Calculated properties

Crystal	Symmetry	Functional	Remark	Result
Pb3Be2S5	R3m	rev-vdW-DF2	-	conventional cell volume (hexagonal axes) 663.2 Å³; number of formula units Z 3
SnAg₂Te₃	#9	r2SCAN	-	cell volume V 805.7 Å³; number of atoms in the cell 24
Pu2F5	C2/c	r2SCAN	-	unit cell volume (28 atoms) 411.6 Å³; volume per atom 14.70 Å³
BaSbSe₂F	#129	optB86b-vdW	-	unit cell volume (10 atoms) 260.2 Å³
Ag₂Ni₃Mg	#164	MS0	-	conventional cell volume (Z = 1) 80.14 Å³; volume per atom 13.36 Å³
MgPb4Se2Te3	I-4m2	PET-MAD-S 1.6 (machine-learned potential)	-	volume of the unit cell (20 atoms) 795.4 Å³
In₃Sc₂La	#123	vdW-DF3-opt1	-	cell volume (Z = 1) 144.7 Å³
Ga₂TeSe	#99	PBEsol	-	unit-cell volume (4 atoms) 91.33 Å³; volume per atom 22.83 Å³
Ga₂Ir	#225	PBEsol	-	unit cell volume (Z = 4) 201.7 Å³
SnSiO4	I41/a	PET-OMat-S (machine-learned potential)	-	volume of the unit cell 243.4 Å³; number of formula units Z 4; volume per atom 10.14 Å³
NiPt₂Co₆Fe₅	#99	PET-OMat-S (machine-learned potential)	-	conventional cell volume (Z = 1) 168.0 Å³; volume per atom 12.00 Å³
CoPtZnO4	Imma	r2SCAN	-	cell volume (28 atoms) 309.9 Å³; volume per atom 11.07 Å³
ZnCdSSe	#25	r²SCAN+rVV10	-	unit cell volume 94.69 Å³; number of formula units Z 1; volume per atom 23.67 Å³
Au₂Ni₅Sb	#139	HSE06	doubtful: it relaxed to a cell whose proportions differ from the given one's by over 8%	cell volume V 211.8 Å³; number of formula units Z 2
ZrBaN₂	#129	r2SCAN	-	cell volume V (Z = 2) 146.1 Å³; volume per atom 18.26 Å³
Ag₂CsAsSeS₃	#1	r²SCAN+rVV10	-	cell volume V (8 atoms) 207.1 Å³